Q: What does MACE-MPA-0 (machine-learned potential) give for SrAg4Sb2 (R-3m)?
A: The min. optical phonon freq. at Γ (imag. as negative) is 40.05 cm-1.

Q: What does HSE06 give for Ru2ZnSr6O12 (C2/m, No. 12)?
A: The theoretical bandgap is 2.5 eV.

Q: What does HSE06 give for F on O's site in KLi4NbO5 (P-1) (site 2i at 0.47 0.16 0.78)?
A: The transition level ε(+/0) measured from the VBM is 4.20 eV and the transition level ε(+/0) measured down from the CBM is 1.40 eV.

Task: estimate the r2SCAN result for the (100) face of ZnAuCa2 (Amm2, No. 38) (top layer CaZn, then CaAu and, on the other side, top layer CaAu, then CaZn).
Answer: mean surface excess energy per unit area 0.78 J m⁻² and average isotropic surface stress (positive = tensile) 0.5 N/m

Q: What does r²SCAN+rVV10 give for R-3m KLuS2(0001) on F-43m GaAs(111)A, fit 3?
A: The work of separation is 0.340 J m⁻², the closest atomic contact across the interface is 3.31 Å and the interface dipole barrier is -1.67 eV.

Q: What does r2SCAN give for RhTi4N2 (Cmcm, No. 63)?
A: The volume is 12 Å^3/atom.

Task: estimate the r2SCAN result for ZnRuCa (Imma, No. 74).
Answer: ρ × λ (worst axis) 21.1 ×10⁻¹⁶ Ω m²

Task: estimate the PBEsol + SOC result for CuAl2-type Ta2Ni (I4/mcm).
Answer: superconducting energy gap 0.43 meV, spread in the pairing gap Δ 42 %, London penetration depth λL 68 nm, coherence length in the superconducting state 82 nm, renormalized Sommerfeld coefficient γ0(1 + λep) 12 mJ/(K² mol of formula units) and spin-summed Fermi-level DOS 1.08 per eV per atom

Task: estimate the PBEsol result for Co3AuSn2 (P-3m1) (remark: without LO-TO splitting).
Answer: highest optical phonon frequency at Γ 226 cm-1

Task: estimate the r2SCAN result for GaRh3La2Ge4 (P-4m2, No. 115).
Answer: ρ × λ (worst axis) 31.7 ×10⁻¹⁶ Ω m²

Task: estimate the HSE06 result for the (001) face of Cr2Ba2CsF11 (I4/mmm, No. 139) (top layer CsF, then Cr, from the bulk band edges).
Answer: surface ionization energy 6.9 eV

Task: estimate the r²SCAN with HSE06 band edges result for an O_i center in SnSe2O6 (P21/c, No. 14).
Answer: transition level ε(2+/0) measured from the VBM 0.27 eV, transition level ε(2+/0) measured down from the CBM 4.68 eV, transition level ε(0/2-) measured from the VBM 3.41 eV and transition level ε(0/2-) measured down from the CBM 1.54 eV

Task: estimate the r²SCAN+U result for the (001) face of FeNaF3 (Cmcm, No. 63) (top layer NaF, then F, from the bulk band edges).
Answer: surface ionization energy 4.6 eV

Q: What does r2SCAN give for RhHfSc2 (Cmcm, No. 63)?
A: The Im ε_inter at ħω = 3 eV is 11 and the Im ε_inter at ħω = 5 eV is 8.1.

Q: What does r²SCAN+rVV10 give for C13H14O3S (P-1, No. 2)?
A: The electric field gradient Vzz at S is -26.9 ×10²¹ V/m², the sulfur electric field gradient (EFG) asymmetry parameter is 0.63, the size of the S NMR quadrupolar coupling CQ is 45.2 MHz and the S NQR frequency ν_NQR (highest line) is 24.1 MHz.

Q: What does r²SCAN with HSE06 band edges give for a Vac_B center in CaGaO4B (Ccc2, No. 37) (in the growth that favours it most)?
A: The formation energy in the -3 charge state with the Fermi level at the valence band maximum is 15.66 eV.